Calculated properties

| Crystal | Space group | Case | Theory | Result |
|---|---|---|---|---|
| MoTaC2 | P-3m1 | in the TaNbC2 lattice | DFT (LDA) | lowest optical-branch frequency at the BZ center (negative for an imaginary mode) 131.0 cm-1 |
| YSc2N3 | P-3m1 | - | revPBE | lowest optical-branch frequency at the BZ center (negative for an imaginary mode) 140.5 cm-1 |
| wurtzite aluminum antimonide | - | - | DFT-r2SCAN | lowest optical-branch frequency at the BZ center (negative for an imaginary mode) 50.42 cm-1 |
| GaIn2N3 | P-3m1 | (0001) in-plane biaxial strain of +3% | DFT-PBEsol | lowest optical-branch frequency at the BZ center (negative for an imaginary mode) 29.26 cm-1 |
| CuLi2Sb | P6_3/mmc | - | PET-OMAD-S (machine-learned potential) | lowest optical-branch frequency at the BZ center (negative for an imaginary mode) -104.9 cm-1 |
| Ti2ZrHfN4 | P4/mmm | - | MACE-MPA-0 (machine-learned potential) | lowest optical-branch frequency at the BZ center (negative for an imaginary mode) 95.62 cm-1 |
| Mg3NF3 | Pm-3m | - | DFT-PBEsol | lowest optical-branch frequency at the BZ center (negative for an imaginary mode) 191.8 cm-1; orientation-averaged phonon thermal conductivity at 300 K 17.76 W/mK; mean κ_lat of the monoisotopic crystal at T = 300 K 18.24 W/mK |
| AlHfC2 | P-6m2 | - | PET-OMat-S (machine-learned potential) | lowest optical-branch frequency at the BZ center (negative for an imaginary mode) 222.3 cm-1 |
| Hg2STe | P3m1 | - | DFT-PBEsol | lowest optical-branch frequency at the BZ center (negative for an imaginary mode) 17.43 cm-1 |
| Al2GaScN4 | P-42m | (001) in-plane biaxial strain of +1.2% | PW91 | lowest optical-branch frequency at the BZ center (negative for an imaginary mode) 203.8 cm-1 |
| PtTe | P-6m2 | - | DFT-PBE | lowest optical-branch frequency at the BZ center (negative for an imaginary mode) 60.75 cm-1 |
| TiCu2Pt | Fm-3m | - | DFT (LDA) | lowest optical-branch frequency at the BZ center (negative for an imaginary mode) 163.5 cm-1 |
| beta-tin | - | 3 GPa | GFN1-xTB (tight binding) | lowest optical-branch frequency at the BZ center (negative for an imaginary mode) -52.90 cm-1 |
| RuMoCu2 | P4/mmm | - | PET-MAD-S 1.6 (machine-learned potential) | lowest optical-branch frequency at the BZ center (negative for an imaginary mode) 90.91 cm-1 |
| TiWMoAl | F-43m | - | PET-OMAD-S (machine-learned potential) | lowest optical-branch frequency at the BZ center (negative for an imaginary mode) 129.2 cm-1 |
| AlIn2P2Sb | I-4m2 | - | DFT-PBEsol | lowest optical-branch frequency at the BZ center (negative for an imaginary mode) 42.59 cm-1; orientation-averaged phonon thermal conductivity at 300 K 8.796 W/mK; in-plane (⊥ c) lattice thermal conductivity at 300 K 11.02 W/mK; mean κ_lat of the monoisotopic crystal at T = 300 K 8.818 W/mK |